Simulation summary

DFT-HSE06 predicts that a (110) slab of AgGaSeTe [I2_12_12_1] (outermost layer AgGaTe2, subsurface Se, from the bulk band edges) has a surface electron affinity of 4.37 eV. DFT-r2SCAN gives FeMg13 [C2/m] an electrons outside the atoms per formula unit of 1.26. DFT-r2SCAN predicts that HfN [P63/mmc] has a bulk modulus of 274 GPa. Experimentally, HfN (Fm-3m) has a bulk modulus of 260 GPa. r²SCAN+rVV10 predicts that TlPb2Se3 [Immm] has a shear modulus of 19 GPa and a Young's modulus of 50 GPa. PET-OMat-S (machine-learned potential) predicts that Cu2Sc3Sn3 [P-62m] has a volume of 20.3 Å³ per atom. r²SCAN+rVV10 gives C5H5NO3SZn [P21/c] a distance to the next valence band of 0.00 eV. HSE06 + SOC predicts that hole transport in GaLaOSe2 [Pca2_1] has a highest power factor over relaxation time (300 K) of 3.3 ×10¹⁰ W/(m K² s), a highest power factor over relaxation time (600 K) of 11 ×10¹⁰ W/(m K² s) and a highest power factor over relaxation time (900 K) of 20 ×10¹⁰ W/(m K² s). r²SCAN+rVV10 gives NSbSr4Te [Cmcm] a distance to the next valence band of 0.00 eV.